1. Ba2PbSnSe3S (Pm): optB86b-vdW (remark: doubtful) direction-averaged hole mass m_h (harmonic mean) 0.397 m_0
2. BiOF (Pbcm): r2SCAN meta-GGA energy above the convex hull 0.0 meV atom⁻¹, cohesive energy (E_coh) 3.95 eV/atom, D_calc 9.16 g/cm³, formation energy E_f calculated with spin–orbit coupling (SOC) -1.781 eV/atom; vs lab value: BiOF (zavaritskite, P4/nmm): density = 9 g/cm³ (synthetic)
3. NbWCrN3 (Cm), Al_Cr, sublattice concentration 1/4: DFT (PBEsol) D(E) averaged from about 0.4 eV below to about 0.4 eV above E_F 0.391 states/eV per atom, DOS spin polarization near E_F -4.41 %, total spin moment per cell 2.252 Bohr magnetons, maximum local spin moment 2.188 Bohr magnetons
4. TaRu2RhAl2 (P4mm), V_Ta^{×} (8-fold site), simulation box of 48 atoms: r²SCAN+SOC D(E) averaged from about 0.4 eV below to about 0.4 eV above E_F 0.635 states/eV per atom